Computed values

[r2SCAN+rVV10] GeVTe3 (P-1): elastic constant C44 = 11.5 GPa, elastic constant C55 = 11.4 GPa, elastic constant C66 = 26.7 GPa, elastic constant C14 = 0.7 GPa, elastic constant C15 = 4.8 GPa, elastic constant C16 = 7.7 GPa
[r2SCAN with HSE06 band edges] MgB9N (R-3m), missing nitrogen atom (v_N), under the most favorable growth conditions for the defect (remark: further charges may be stable): formation energy for EF in the middle of the band gap = 1.72 eV
[r²SCAN] Mn22GeC6 (P-1): Mn 3d PDOS at EF (states/eV/Mn atom) = 0.66, Ge 4s PDOS at EF (states/eV/Ge atom) = 0.013, Ge 4p PDOS at EF (states/eV/Ge atom) = 0.19, C 2p PDOS at EF (states/eV/C atom) = 0.11
[HSEsol] SnIn2Se (I-42d): heat of formation = -0.26 eV atom⁻¹
[r2SCAN+rVV10] Pm-3m YPd3 (110)/R3m barium titanate (11-20): shortest nearest-neighbor distance across the interface = 2.31 Å, interface dipole (ID) = -0.28 eV
[r2SCAN + spin-orbit coupling] ZrCuKSe3 (Cmcm) (remark: The undoped crystal's own electrons and holes change the coefficient by 10 μV/K or more up to 10¹⁹ per cm³ at 600 K and up to 10¹⁹ at 900 K, and the second set's often at heavier doping and lower temperature too. Those values hang on the gap, and on giving electrons and holes the same relaxation time. r2SCAN usually makes a gap too narrow. HSE06 gives these bands a gap of 0.96 eV): undoped a-axis Seebeck coefficient at 600 K = -47 uV/K, undoped a-axis Seebeck coefficient at 900 K = -63 uV/K, intrinsic b-axis thermopower at 300 K = -201 uV/K, intrinsic b-axis thermopower at 600 K = -80 uV/K, intrinsic b-axis thermopower at 900 K = -64 uV/K
[r²SCAN] Fe9Ti2Sc (R-3m): number of 3d electrons per scandium atom in filled states = 1.9, occupied Sc 3d band center relative to the Fermi level = -1.97 eV, number of 3d electrons per titanium atom in filled states = 2.9, occupied Ti 3d band center relative to the Fermi level = -1.86 eV, number of 3d electrons per iron atom in filled states = 6.8, occupied Fe 3d band center relative to the Fermi level = -2.41 eV
[PET-OMAD-S (machine-learned potential)] MgTi4SiC2 (P-6m2): incompressibility = 115 GPa
[GGA-PBEsol] CoW (R-3m), (11-20)-oriented surface, slab thickness = 5.4 Å: WF = 4.33 eV
[r²SCAN] Os4Ho3Si13 (Pm-3n) (remark: metallic, and in good metals electrons carry most of the heat): B/G ratio = 1.62, speed of sound (longitudinal) = 5.90 km s⁻¹, transverse speed of sound = 3.43 km s⁻¹, average sound velocity = 3.81 km s⁻¹, θ_Debye = 443 K, minimum lattice contribution to the thermal conductivity = 1.1 W/(m·K)
[r2SCAN+rVV10] P63/mmc AuSn(0001) on P4/mmm NbIr(100): work of separation W_sep = 3.22 J m-2, shortest nearest-neighbor distance across the interface = 2.77 Å, Φ(film) − Φ(substrate) = 0.68 eV
[HSEsol] AgCrTiS4 (P2): calculated largest eigenvalue gap in the neighborhood of the Fermi level = 0.758 eV, calculated ε(lowest unoccupied) − ε(highest occupied) = 0.758 eV, largest atomic spin magnetic moment = 2.901 μ_B